First-principles data

r²SCAN run on hexagonal Ba2La3Si7 [No. 189] (remark: metallic, and in good metals electrons carry most of the heat) finished: bulk modulus divided by modulus of rigidity = 1.83, P-wave velocity VP = 4.63 km/s, shear sound velocity = 2.60 km/s, mean sound velocity vm = 2.90 km/s, Debye temperature (ΘD) = 291 K, minimum phonon thermal conductivity = 0.62 W/(m K)
r²SCAN run on Nb6Mo5Co [Immm] (remark: metallic, and in good metals electrons carry most of the heat) finished: bulk modulus divided by modulus of rigidity = 2.52, P-wave velocity VP = 5.96 km/s, shear sound velocity = 3.04 km/s, mean sound velocity vm = 3.40 km/s, Debye temperature (ΘD) = 399 K, minimum phonon thermal conductivity = 1.0 W/(m K)
r²SCAN run on trigonal Ni2PtAl3 [No. 164] (remark: metallic, and in good metals electrons carry most of the heat) finished: bulk modulus divided by modulus of rigidity = 3.04, P-wave velocity VP = 5.58 km/s, shear sound velocity = 2.67 km/s, mean sound velocity vm = 3.00 km/s, Debye temperature (ΘD) = 383 K, minimum phonon thermal conductivity = 1.1 W/(m K)
r²SCAN run on tetragonal MgSnMoO6 [No. 102] finished: bulk modulus divided by modulus of rigidity = 2.02, P-wave velocity VP = 7.26 km/s, shear sound velocity = 3.96 km/s, mean sound velocity vm = 4.42 km/s, Debye temperature (ΘD) = 586 K, minimum phonon thermal conductivity = 1.7 W/(m K)
r²SCAN run on tetragonal HfTiSnO6 [No. 102] finished: bulk modulus divided by modulus of rigidity = 2.07, P-wave velocity VP = 7.24 km/s, shear sound velocity = 3.92 km/s, mean sound velocity vm = 4.37 km/s, Debye temperature (ΘD) = 574 K, minimum phonon thermal conductivity = 1.6 W/(m K)
r2SCAN+U run on triclinic CoBO3 [No. 2] finished: bulk modulus divided by modulus of rigidity = 2.37, P-wave velocity VP = 5.72 km/s, shear sound velocity = 2.97 km/s, mean sound velocity vm = 3.33 km/s, Debye temperature (ΘD) = 435 K, minimum phonon thermal conductivity = 1.3 W/(m K)
r²SCAN run on cubic NbRuIrZn [No. 216] (remark: metallic, and in good metals electrons carry most of the heat) finished: bulk modulus divided by modulus of rigidity = 2.22, P-wave velocity VP = 5.64 km/s, shear sound velocity = 2.99 km/s, mean sound velocity vm = 3.34 km/s, Debye temperature (ΘD) = 406 K, minimum phonon thermal conductivity = 1.1 W/(m K)
r²SCAN run on tetragonal Sc5NiCu4 [No. 123] (remark: metallic, and in good metals electrons carry most of the heat) finished: bulk modulus divided by modulus of rigidity = 2.24, P-wave velocity VP = 5.45 km/s, shear sound velocity = 2.88 km/s, mean sound velocity vm = 3.22 km/s, Debye temperature (ΘD) = 376 K, minimum phonon thermal conductivity = 0.96 W/(m K)
r²SCAN run on YTi2CoIr [I4mm] (remark: metallic, and in good metals electrons carry most of the heat) finished: bulk modulus divided by modulus of rigidity = 3.36, P-wave velocity VP = 4.94 km/s, shear sound velocity = 2.28 km/s, mean sound velocity vm = 2.57 km/s, Debye temperature (ΘD) = 292 K, minimum phonon thermal conductivity = 0.77 W/(m K)
r²SCAN run on KNaSi2O5 [P21/c] finished: bulk modulus divided by modulus of rigidity = 1.63, P-wave velocity VP = 5.52 km/s, shear sound velocity = 3.21 km/s, mean sound velocity vm = 3.56 km/s, Debye temperature (ΘD) = 444 K, minimum phonon thermal conductivity = 1.2 W/(m K)
r²SCAN run on orthorhombic Ba2MgIr4Ge4 [No. 63] (remark: metallic, and in good metals electrons carry most of the heat) finished: bulk modulus divided by modulus of rigidity = 2.28, P-wave velocity VP = 4.28 km/s, shear sound velocity = 2.25 km/s, mean sound velocity vm = 2.52 km/s, Debye temperature (ΘD) = 272 K, minimum phonon thermal conductivity = 0.64 W/(m K)
r2SCAN+rVV10 run on monoclinic In2GaF5 [No. 15] finished: bulk modulus divided by modulus of rigidity = 2.81, P-wave velocity VP = 2.51 km/s, shear sound velocity = 1.23 km/s, mean sound velocity vm = 1.38 km/s, Debye temperature (ΘD) = 162 K, minimum phonon thermal conductivity = 0.43 W/(m K)